Computed values

compound; symmetry; theory; plasma frequency [eV]; rms electron group velocity at E_F [×10⁵ m/s]; ρλ [×10⁻¹⁶ Ω m²]; lowest plasma frequency ω_p [eV]; maximum plasma frequency [eV]; ρ_0λ along the best axis [×10⁻¹⁶ Ω m²]
tetragonal CaRu₂Sn₂B; P4/mmm; r2SCAN meta-GGA; 3.28; 4.78; 24.0; 3.11; 3.61; 20.4
Ba2Zn4InGa3; P-4m2; r2SCAN meta-GGA; 5.19; 7.59; 14.4; 4.46; 5.52; 12.6
orthorhombic MnCo₃Zn₂; Cmmm; r2SCAN meta-GGA; 4.40; 3.62; 12.3; 3.97; 5.00; 9.93
monoclinic La₄Sb₂N₂S; C2/m; r2SCAN+rVV10; 0.81; 2.53; 203; 0.48; 0.94; 151